formula, functional, remark, extra thickness [Å]
amorphous SiO2/largely crystalline HfO2 with a mixed oxide layer of 75% Mo and 25% Ti, DFT-r2SCAN, a learned potential made the glass, 4.051